{"formula": "orthorhombic InRhLu", "sg": "Pnma", "xc": "DFT-r2SCAN", "spectral reflectance R(λ) at 450 nm [%]": 58, "spectral reflectance R(λ) at 550 nm [%]": 50, "spectral reflectance R(λ) at 633 nm [%]": 52, "spectral reflectance R(λ) at 650 nm [%]": 52}
{"formula": "Mg3Pd5", "sg": "Pbam", "xc": "DFT-r2SCAN", "heat of formation [eV per atom]": -0.63}
{"formula": "elemental barium-I", "xc": "r²SCAN+rVV10", "theoretical density [g/cm^3]": 3.63, "cohesive energy (E_coh) [eV per atom]": 2.23, "total DOS at the Fermi energy [per eV per atom]": 1.137, "lab value": "density 3.59 g/cm³, cohesive energy 1.82 eV per atom (heat of sublimation)"}
{"formula": "C14H32N6", "sg": "P-1", "xc": "r²SCAN+rVV10", "elastic shear modulus [GPa]": 8.2, "modulus of elasticity [GPa]": 20.6, "negative ratio of transverse to axial strain": 0.26, "theoretical density [g/cm^3]": 1.25, "incompressibility K [GPa]": 13.6, "universal anisotropy factor AU": 1.4}